Simulation summary

- tetragonal CsCaBi (P4/nmm): HISS calculated band gap by HISS 1.75 eV, calculated excess of the least direct gap over the band gap by HISS 0.15 eV
- trigonal Ag<sub>2</sub>MgTe<sub>2</sub> (P-3m1): HISS calculated band gap by HISS 1.62 eV, calculated excess of the least direct gap over the band gap by HISS 0.17 eV